{"compound": "rhombohedral La₂AsTe", "space_group": "No. 166", "method": "r²SCAN+rVV10", "occupied As 4p band center relative to the Fermi level [eV]": -2.62, "number of electrons in occupied 5s states per Te atom": 1.6, "occupied Te 5s band center relative to the Fermi level [eV]": -11.94, "number of electrons in occupied 5p states per Te atom": 4.4, "occupied Te 5p band center relative to the Fermi level [eV]": -3.66}
{"compound": "tetragonal Ag₂MgAsSe₄", "space_group": "No. 82", "method": "r²SCAN+rVV10", "occupied Se 4p band center relative to the Fermi level [eV]": -3.30}
{"compound": "La4SbSeS2", "space_group": "P2/m", "method": "r²SCAN+rVV10", "occupied Sb 5p band center relative to the Fermi level [eV]": -2.38, "number of electrons in occupied 4p states per Se atom": 4.5, "occupied Se 4p band center relative to the Fermi level [eV]": -4.10, "number of electrons in occupied 3p states per S atom": 4.5, "occupied S 3p band center relative to the Fermi level [eV]": -4.64}
{"compound": "rhombohedral Ag₇SnSe₆", "space_group": "No. 146", "method": "r²SCAN", "occupied Se 4p band center relative to the Fermi level [eV]": -2.58}
{"compound": "monoclinic Y₆BiAs₃S₂", "space_group": "No. 12", "method": "r²SCAN", "occupied As 4s band center relative to the Fermi level [eV]": -11.32, "number of electrons in occupied 4p states per As atom": 4.0, "occupied As 4p band center relative to the Fermi level [eV]": -3.25, "number of electrons in occupied 3p states per S atom": 4.8, "occupied S 3p band center relative to the Fermi level [eV]": -5.02}
{"compound": "La4As2PTe", "space_group": "P2/m", "method": "r²SCAN+rVV10", "occupied Te 5p band center relative to the Fermi level [eV]": -3.69}
{"compound": "Y4BSeS2", "space_group": "I-4m2", "method": "r²SCAN", "occupied S 3p band center relative to the Fermi level [eV]": -4.93}
{"compound": "monoclinic Ag₂SnAsTe₄", "space_group": "No. 10", "method": "r²SCAN+rVV10", "occupied Te 5p band center relative to the Fermi level [eV]": -3.11}